First-principles data

According to r2SCAN, SrNiGa4 (space group Cmcm) has a resistivity times mean free path along worst axis of 24.1 ×10⁻¹⁶ Ω m². According to r2SCAN, Cs4LiPu3O12 (space group Fmm2) has a volume of 17.4 Å³/atom. According to rev-vdW-DF2, P1 Rb1 Se6 (space group Pca2₁) has a computed band gap of 1.60 eV. At the r2SCAN level, the Ce-Ga compound CeGa (space group Cmcm) shows a computed band gap of 0.00 eV.